Computed values

formula & symmetry & system & theory & remark & conduction-band effective mass [m0] \\
\hline
Au$_2$S$_4$Sr & I4$_1$/a, tetragonal & - & r2SCAN & - & 1.10 \\
CuHfInSe$_3$ & Cmcm, orthorhombic & - & PBEsol & doubtful: the gap is so narrow that the bands may be inverted & 0.25 \\
Bi$_2$O$_4$Sr & C2/m, monoclinic & -3% equibiaxial strain in (100) & rev-vdW-DF2 & - & 0.60 \\
LaN$_3$W & Cmcm, orthorhombic & - & PBEsol & - & 1.01 \\
SrTeS3 & P21/m & - & r²SCAN+rVV10 & - & 0.26 \\
Bi$_4$Po$_3$S$_3$ & R3m, rhombohedral & - & r²SCAN+rVV10 & - & 0.24 \\
O$_8$RbS$_2$Y & P$\bar{3}$, trigonal & - & r2SCAN & - & 2.60 \\
GaHNaP & P3m1, trigonal & - & r2SCAN & - & 0.32 \\
AgLaSeSrTe$_2$ & Cmcm, orthorhombic & - & r²SCAN+rVV10 & - & 0.70 \\
C$_4$H$_4$N$_6$O$_5$ & P2$_1$/c, monoclinic & - & rVV10 & - & 1.93 \\
P$_2$S$_6$Zn$_2$ & R$\bar{3}$, rhombohedral & - & r²SCAN+rVV10 & - & 0.34 \\
NiO$_2$Sb & C222$_1$, orthorhombic & - & r²SCAN+U & - & 0.25 \\
ordered CdSe$_{0.75}$Te$_{0.25}$ & Cm, monoclinic & -1.2% equibiaxial strain in (100) & r2SCAN & - & 0.09 \\
Zn2C3 & C2/m & - & LDA & - & 0.85 \\
LaNaO$_8$Tc$_2$ & I$\bar{4}$, tetragonal & - & r2SCAN & - & 2.30 \\